Simulation summary

Ba2SnZrO6 (space group P4/mmm, tetragonal) by PBEsol -> unit cell volume (Z = 1) 144.3 Å³
PdCuCo4 (space group P4/mmm, tetragonal) by PBE -> unit cell volume (6 atoms) 89.86 Å³
NiBe4Al (space group F-43m) by r2SCAN -> cell volume V 216.0 Å³, number of atoms in the cell 24
Fe5Co4Pd (space group P4/m, tetragonal) by EAM (force field) -> unit cell volume 116.9 Å³, number of formula units Z 1
TiOsSi (space group P63/mmc, hexagonal) by PBE -> volume of the conventional unit cell (Z = 2) 85.50 Å³, volume per atom 14.25 Å³
YC (space group P63/mmc) by HSE06 -> unit-cell volume 66.49 Å³, number of atoms in the cell 4
ScRhPtAu (space group Pmmm) by PET-MAD-S 1.6 (machine-learned potential) -> cell volume (4 atoms) 63.82 Å³
Au2In3Sb (space group R3m) by PBEsol -> unit cell volume (hexagonal axes) 431.1 Å³, number of atoms in the cell 18
MnCo4 (space group I4/m) by SevenNet-0 (machine-learned potential) -> unit-cell volume 109.1 Å³, number of atoms in the cell 10
AsTe (space group Fm-3m, cubic) by HSE06 -> cell volume V 201.2 Å³, number of atoms in the cell 8, volume per atom 25.15 Å³
Si2Ge3C (space group Imm2, orthorhombic) by SevenNet-l3i5 (machine-learned potential) (remark: doubtful: it relaxed to a cell whose proportions differ from the given one's by over 8%) -> unit cell volume 218.0 Å³, number of formula units Z 2
HfZrFeIr (space group F-43m) by r2SCAN -> conventional cell volume 271.5 Å³, number of atoms in the cell 16
SrPtSiGe2 (space group Fmm2, orthorhombic) by SevenNet-l3i5 (machine-learned potential) -> unit cell volume 406.5 Å³, number of formula units Z 4
hexagonal Gd2O2S (space group P-3m1) by r2SCAN -> cell volume 85.80 Å³, number of atoms in the cell 5
Li2Zr7N10 (space group C2/m, monoclinic) by r2SCAN -> conventional cell volume 517.9 Å³, number of atoms in the cell 38
InGaAs2 (space group Amm2) by r²SCAN+rVV10 -> volume of the conventional unit cell 806.0 Å³, number of formula units Z 8
Sc3AgAu2Al3 (space group P31c, trigonal) by PET-OMAD-S (machine-learned potential) -> conventional cell volume 326.7 Å³, number of atoms in the cell 18
TlMnAuS2 (space group Cmme, orthorhombic) by r2SCAN -> cell volume V 467.6 Å³, number of formula units Z 4, volume per atom 23.38 Å³
AgBSe2 (space group I-42d, tetragonal) by r2SCAN -> unit cell volume 305.8 Å³, number of atoms in the cell 16
CaS2O6 (space group R3) by SevenNet-0+D3(BJ) (machine-learned potential) -> unit cell volume (hexagonal axes, Z = 3) 431.3 Å³
NaBiS2 (space group P4/mmm) by LDA -> unit cell volume (Z = 1) 89.00 Å³
AgAu2Sn3 (space group Pnma, orthorhombic) by r2SCAN -> unit cell volume (Z = 4) 538.6 Å³
Rb8AuIn11 (space group R-3c, rhombohedral) by r2SCAN -> volume of the unit cell (hexagonal axes, 120 atoms) 4858 Å³
Ca2RuN2 (space group I4/mmm, tetragonal) by r2SCAN -> unit cell volume 161.2 Å³, number of formula units Z 2
Nb2BP (space group P63/mmc, hexagonal) by PBE -> cell volume (Z = 2) 113.6 Å³, volume per atom 14.20 Å³
Tl2GeI4 (space group P21212, orthorhombic) by r²SCAN+rVV10 -> unit cell volume (14 atoms) 551.0 Å³
RhZrTe4 (space group P2/m) by r²SCAN+rVV10 -> volume of the conventional unit cell 168.0 Å³, number of atoms in the cell 6
delafossite copper scandium oxide (space group R-3m, rhombohedral) by PET-OMAD-S (machine-learned potential) -> volume of the conventional unit cell (hexagonal axes) 150.6 Å³, number of atoms in the cell 12
Ba2HfS2Se2 (space group I4/mmm, tetragonal) by HSE06 -> cell volume V (14 atoms) 403.6 Å³
Ru2HfGe (space group Fm-3m) by r²SCAN+rVV10 -> unit-cell volume 238.1 Å³, number of atoms in the cell 16
K3Cu2NiBr9 (space group C2/m, monoclinic) by r²SCAN+U+rVV10 -> cell volume V 808.2 Å³, number of formula units Z 2, volume per atom 26.94 Å³
IrNiPb4 (space group P4/mmm, tetragonal) by HISS -> volume of the unit cell (Z = 1) 138.9 Å³